DFT results

Formula & Space group & Case & Theory & Remark & Result & expt. \\
\hline
Ag3PSe4 & Pmn21 & - & r²SCAN with HSE06 band edges & - & p-type limit of E$_{F}$ − E$_{V}$ 0.00 eV; n-type doping limit (E$_{CBM}$ − E$_{F}$) 0.67 eV & - \\
ScPd$_{7}$P$_{2}$ & I4/mmm & - & r²SCAN & - & principal component of the electric field gradient at the scandium site -0.12 ×10²¹ V/m²; Sc-site field-gradient asymmetry parameter 0.00; magnitude of C$_{Q}$(Sc) 0.663 MHz; highest Sc NQR frequency 0.142 MHz; principal component of the electric field gradient at the phosphorus site 1.00 ×10²¹ V/m²; P-site field-gradient asymmetry parameter 0.00 & - \\
In-Ga-Mg-O glass (cation ratio In:Ga:Mg = 71:16:13) & - & - & r²SCAN+rVV10 & a learned potential made the glass; this method failed its lab check; its conductivities tend to be low & vibrational thermal conductivity at 100 K in the Allen–Feldman model 0.437 W/(m K); vibrational thermal conductivity at 150 K in the Allen–Feldman model 0.580 W/(m K); vibrational thermal conductivity at 200 K in the Allen–Feldman model 0.680 W/(m K); vibrational thermal conductivity at 250 K in the Allen–Feldman model 0.748 W/(m K); vibrational thermal conductivity at 400 K in the Allen–Feldman model 0.850 W/(m K); vibrational thermal conductivity at 500 K in the Allen–Feldman model 0.880 W/(m K) & - \\
Sr$_{4}$TiTa$_{3}$O$_{12}$ & Im-3m & - & r²SCAN & - & mean atomic volume 12.8 Å³/atom & - \\
K3ICl2 & P-3m1 & - & r²SCAN+rVV10 shifted to the HSE06 gap & - & refractive index n (λ → ∞) 1.63; high-frequency dielectric constant 2.65; n(589 nm) 1.65; optical anisotropy Δn in the long-wavelength limit 0.007; birefringence Δn at 589 nm 0.007; Abbe number V$_{d}$ 36 & - \\
Al$_{2}$O$_{3}$ glass & - & interstitial boron atom & HSE & this method failed its lab check; a learned potential made the glass & standard deviation of the thermodynamic transition level ε(+3/+2) with respect to the VBM, over sites 0.34 eV; standard deviation of the thermodynamic transition level ε(+2/+1) with respect to the VBM, over sites 0.57 eV; standard deviation of the thermodynamic transition level ε(+3/+1) with respect to the VBM, over sites 0.39 eV & - \\
Nd$_{2}$CuGe$_{2}$O$_{8}$ & Cm & - & r²SCAN & - & conduction-band effective mass 21.00 m₀ & - \\
gamma-TeO2 & P212121 & - & MS0 & - & calculated E$_{gap}$ 3.22 eV & TeO2 (amorphous): optical gap = 3.37 eV \\
Sc3RuB7 & Cmcm & - & r²SCAN & - & mean atomic volume 10.2 Å³/atom & - \\
La$_{27}$RhPt$_{17}$ & P1 & - & r²SCAN & - & density ρ 9.49 g cm⁻³; decomposition energy ΔE$_{d}$ (compound minus competing phases) 11 meV per atom; crystal binding energy relative to isolated atoms 5.66 eV atom⁻¹; DOS at the Fermi level 0.88 per eV per atom & - \\
ordered Hg$_{0.5}$Zn$_{0.5}$Te & I-42d & - & GGA-PBEsol & without LO-TO splitting & top zone-centre optical mode 182 cm-1 & - \\
Ag$_{2}$Ga$_{2}$Se$_{3}$S & C2 & holes & r²SCAN + SOC & The undoped crystal's own electrons and holes change the coefficient by 10 μV/K or more up to 10¹⁸ per cm³ at 900 K, and the second set's often at heavier doping and lower temperature too. Those values hang on the gap, and on giving electrons and holes the same relaxation time. r2SCAN usually makes a gap too narrow. HSE06 gives these bands a gap of 1.61 eV & absolute Seebeck coefficient S(T = 600 K) at doping level N = 1e+18 cm⁻³ 640 μV/K; absolute Seebeck coefficient S(T = 600 K) at doping level N = 1e+19 cm⁻³ 444 μV/K; absolute Seebeck coefficient S(T = 600 K) at doping level N = 1e+20 cm⁻³ 265 μV/K; absolute Seebeck coefficient S(T = 600 K) at doping level N = 1e+21 cm⁻³ 128 μV/K & - \\